{"formula": "GaAl2B2Sb5", "sg": "R3m", "xc": "PBEsol", "calculated bandgap [eV]": 0.00}
{"formula": "Ti3AlN", "sg": "Pm-3m", "case": "dilute Si solute", "xc": "r²SCAN", "remark": "it replaces Al", "ΔH_sol at saturation [eV]": 1.05, "volume difference relative to the pure host [Å³ per solute atom]": -2.9}
{"formula": "InAu2La2", "sg": "P4/mbm", "xc": "r²SCAN", "maximum ρλ over the transport axes [×10⁻¹⁶ Ω m²]": 20.0}
{"formula": "Ag5SbS4Cl2", "sg": "Amm2", "xc": "r²SCAN", "m_h* along b [m₀]": 1.6, "hole effective mass along the a axis [m₀]": 2.2, "hole eff. mass (c direction) [m₀]": 3.0}
{"formula": "SrPd4F12", "sg": "Im-3", "case": "(110) surface, ending in half a plane of F over 2 F and F and, on the other side, ending in half a plane of F over F", "xc": "r²SCAN", "mean surface stress (f_xx + f_yy)/2 (tension positive) [N/m]": 0.1}
{"formula": "amorphous BaO/4H-SiC", "xc": "dielectric-dependent PBE0", "remark": "a learned potential made the glass", "calculated E_g (insulator) [eV]": 3.696}
{"formula": "CrCoY2O6", "sg": "P21/c", "case": "(11-3) surface, terminated by 3 O over O", "xc": "r²SCAN+U", "height of occupied surface states above the valence-band maximum (VBM) [eV]": 0.29, "unoccupied surface-state depth (E_c − E_ss) [eV]": 0.20, "half the trace of the surface stress tensor (tensile positive) [N/m]": 1.7}
{"formula": "LaSbS3", "sg": "Pnma", "xc": "r²SCAN shifted to the HSE06 gap", "calculated absorption onset energy minus bandgap [eV]": 0.23, "threshold energy for direct absorption of 10 per micrometer [eV]": 2.62, "direct absorption coefficient at 589 nm [per μm]": 2.7, "limiting efficiency of a 0.5-micrometre-thick solar cell based on the direct absorption spectrum [%]": 22.4}
{"formula": "PtKCsH2", "sg": "R3m", "xc": "HSE06+BSE", "first bright exciton energy E_X [eV]": 1.859}
{"formula": "Na2HfI6", "sg": "R-3", "xc": "PET-OMat-S+D3(BJ) (machine-learned potential)", "cell volume per atom [Å³/atom]": 36.7}
{"formula": "MnMg2CaSe4", "sg": "I4/mmm", "xc": "r²SCAN", "first-neighbor distance r(Mn–Se) [Å]": 2.63, "first-neighbor distance r(Mg–Se) [Å]": 2.76, "first-neighbor distance r(Ca–Se) [Å]": 2.81}
{"formula": "CdRh2In", "sg": "Fm-3m", "xc": "LDA", "cell volume per atom [Å³/atom]": 15.7}
{"formula": "orthorhombic Y3Ge5", "xc": "r²SCAN", "critical temperature T_c (Coulomb pseudopotential μ* = 0.10) [K]": 6.1, "critical temperature T_c (Coulomb pseudopotential μ* = 0.16) [K]": 3.7}
{"formula": "GeAsP", "sg": "C2", "xc": "r²SCAN+rVV10 and r²SCAN", "maximum longitudinal piezoelectric modulus e [C/m2]": 0.11, "effective d_33 along the optimum direction [pC/N]": 1.5, "largest shear piezoelectric strain coefficient [pC/N]": 3.1, "magnitude of d_h [pC/N]": 0.1, "piezoelectric voltage constant g_33 maximized over crystal orientation [mV m/N]": 19.0, "maximum thickness-mode electromechanical coupling coefficient k_t² [%]": 0.2}
{"formula": "Pt4SSe5Te2", "sg": "P3m1", "case": "As substituting for Se (site 1 of 5), 1 in 15", "xc": "r²SCAN+rVV10", "unit-cell parameter a [Å]": 3.805, "lattice constant c [Å]": 20.32, "mean dopant-site bond length (CN = 3) [Å]": 2.503, "volumetric strain based on volume per atom [%]": -0.764}
{"formula": "AuNa2KS2", "sg": "Pnnm", "xc": "r²SCAN+rVV10", "electron DOS effective mass [m₀]": 1.9, "N_c at room temperature [per cm³]": 6.5e+19, "splitting between the lowest and second-lowest conduction bands [eV]": 0.00, "effective mass of a hole (m*_h) [m₀]": 1.6, "m_h* (DOS) [m₀]": 4.2, "N_v at room temperature [per cm³]": 2.1e+20}
{"formula": "double perovskite RuYbSr2O6", "xc": "r²SCAN", "Ru NQCC (absolute value) [MHz]": 7.21, "highest nuclear quadrupole resonance frequency of ruthenium [MHz]": 2.13}
{"formula": "Ba2MgAg4In3", "sg": "P-4m2", "xc": "r²SCAN", "5p-projected electron count per Ba site in the occupied bands": 6.0, "E_F-referenced center of mass of the occupied Ba 5p partial DOS [eV]": -13.87, "4d-projected electron count per Ag site in the occupied bands": 9.8, "E_F-referenced center of mass of the occupied Ag 4d partial DOS [eV]": -5.00, "5s-projected electron count per In site in the occupied bands": 1.6, "E_F-referenced center of mass of the occupied In 5s partial DOS [eV]": -5.40}
{"formula": "FeAs2(010) (Pnnm) on ZnO(11-20) (P63mc)", "xc": "r²SCAN+rVV10 with HSE06 band edges", "VBO (FeAs2 relative to ZnO) [eV]": 1.60, "CBO (FeAs2 relative to ZnO) [eV]": 0.405}
{"formula": "Ba2Pt4AuSn3", "sg": "P-4m2", "xc": "r²SCAN", "heat of formation [eV atom⁻¹]": -0.77}
{"formula": "Ir2Ba", "sg": "P6/mmm", "xc": "r²SCAN", "C11 [GPa]": 212, "C12 [GPa]": 148, "C13 [GPa]": 41.7, "C33 [GPa]": 119, "C44 [GPa]": 24.9}
{"formula": "CaYB2O6", "sg": "R-3", "xc": "r²SCAN", "C11 [GPa]": 188, "C12 [GPa]": 84.5, "C13 [GPa]": 76.2, "C33 [GPa]": 110, "C44 [GPa]": 44.0, "C14 [GPa]": 21.5}
{"formula": "ZrRaSi3O9", "sg": "P-6c2", "xc": "r²SCAN", "E above hull [meV/atom]": 0.0, "cohesive energy [eV atom⁻¹]": 6.62, "density [g/cm^3]": 4.42, "energy of formation including the spin-orbit interaction [eV atom⁻¹]": -3.277}
{"formula": "Sc2Ir5B2P", "sg": "P4/mbm", "xc": "r²SCAN", "V_zz at the Sc nucleus [×10²¹ V/m²]": 2.86, "EFG asymmetry parameter η at the Sc site": 0.07, "Sc NQCC (absolute value) [MHz]": 15.2, "highest nuclear quadrupole resonance frequency of scandium [MHz]": 3.26, "V_zz at the B nucleus [×10²¹ V/m²]": -0.49, "EFG asymmetry parameter η at the B site": 0.29}
{"formula": "ZnCuLaCa", "sg": "F-43m", "xc": "r²SCAN", "L* value": 77, "color coordinate a*": -5, "CIE b*": 1, "chroma in the CIE L*a*b* colour space": 5}
{"formula": "Na2(IO3)(OH)", "sg": "Pmn21", "xc": "r²SCAN with spin–orbit coupling", "valence-band spin-splitting energy [meV]": 18, "magnitude of the conduction-band spin splitting [meV]": 20, "conduction-band spin-splitting coefficient α [eV Å]": 0.22}
{"formula": "TaTi3C4", "sg": "Pm-3m", "xc": "r²SCAN", "N_3d(E_F) of Ti in states/(eV·Ti atom)": 0.29, "N_5d(E_F) of Ta in states/(eV·Ta atom)": 0.23, "N_2p(E_F) of C in states/(eV·C atom)": 0.13}
{"formula": "Zr2Y2O7", "sg": "P1", "xc": "r²SCAN", "net magnetic moment μ [μ_B/atom]": 0.00}
{"formula": "Mg3Ir2CuIn3", "sg": "P-62m", "case": "(10-10) surface, 6.6 Å film", "xc": "r²SCAN+D3(BJ)-ATM", "surface energy σ [J m⁻²]": 1.53}
{"formula": "UPu2F8", "sg": "C2/m", "xc": "r²SCAN+U", "mean Bader basin volume V_Bader of U [Å³]": 19.6, "mean Bader basin volume V_Bader of Pu [Å³]": 20.3, "mean Bader basin volume V_Bader of F [Å³]": 15.7}
{"formula": "Pd6ZrSb", "sg": "P4/mmm", "xc": "r²SCAN", "unscreened Drude plasma energy [eV]": 3.39, "lowest bare plasma energy over all polarisations [eV]": 2.96, "opaque-surface solar absorptance α_sol [%]": 43, "light transmittance τ_v of a 10 nm layer [%]": 14, "bandwidth of hyperbolic dispersion [eV]": 0.00, "interband ε_2 averaged over 800–2500 nm": 30}
{"formula": "La2ScInO6", "sg": "P21/c", "case": "(010) surface, 8.5 Å film", "xc": "LDA", "surface electron affinity χ [eV]": 3.42}